First-principles data

According to LDA, wurtzite GaSb (P63mc) has a volume of the conventional unit cell of 110.5 Å³ and a number of atoms in the cell of 4. At the PBEsol level, AuSnAs (C2) shows a volume of the conventional unit cell (12 atoms) of 290.1 Å³. At the BLYP level, Al3 As3 B1 Sb1 (P3m1) shows a volume of the conventional unit cell (Z = 1) of 192.7 Å³. At the r²SCAN+U level, Ni37 O40 Os2 (P1) shows a volume of the conventional unit cell of 737.1 Å³, a number of formula units Z of 1 and a volume per atom of 9.330 Å³.